First-principles data

r²SCAN+rVV10 predicts that As1 Cl6 Cs2 K1 in Fm-3m has a mean atomic volume of 32 A^3/atom.